- Cs4Cl3F (Cmmm): r2SCAN+rVV10 shifted to the HSE06 gap a-axis refractive index at 589 nm 1.60, refractive index for 589 nm light polarised parallel to the b-axis 1.59, refractive index along the c axis at 589 nm 1.59